Computed values

Within optB88-vdW, ordered In0.5Al0.5P0.5Sb0.5 (space group Pmm2, No. 25) is found to have a volume of the conventional unit cell of 113.4 Å³, a number of atoms in the cell of 4 and a volume per atom of 28.35 Å³. Within HSE06, ordered Zr0.5Ti0.5O2 (space group I-4m2, No. 119) is found to have a volume of the conventional unit cell of 153.2 Å³, a number of atoms in the cell of 12 and a volume per atom of 12.77 Å³. WNb3C3 (space group R3m, No. 160) was studied in r²SCAN, where its volume of the conventional unit cell (hexagonal axes, 21 atoms) equals 254.5 Å³ and its volume per atom equals 12.12 Å³. Ba2AgZn3Sb4 (space group P-4m2, No. 115) was studied in r2SCAN+rVV10, where its volume of the conventional unit cell (Z = 1) equals 262.1 Å³.